Cr2PbRb2O8 [R-3m, No. 166] by r2SCAN+rVV10 -> unit cell volume (hexagonal axes, 39 atoms) 610.7 Å³, volume per atom 15.66 Å³
double perovskite AgBa2IO6 by r2SCAN meta-GGA -> unit cell volume 606.4 Å³, number of formula units Z 4
CrMgRbF6 [P312, No. 149] by r2SCAN meta-GGA -> volume of the conventional unit cell 143.4 Å³, number of formula units Z 1, volume per atom 15.93 Å³
VO [Amm2, No. 38] by r2SCAN+U+rVV10 -> unit cell volume 398.0 Å³, number of formula units Z 20